{"compound": "CsNa2Bi(110) surface", "space_group": "#225", "system": "5.7 Å thick", "method": "DFT-r2SCAN", "remark": "doubtful: the cells may differ in a second way, such as a distortion that only some of them made, so their differences needn't come from the stated change", "surface energy [J/m2]": 0.13}
{"compound": "La4SbP2S", "space_group": "#10", "method": "PET-OMAD-S (machine-learned potential)", "volume [Å³/atom]": 28.2}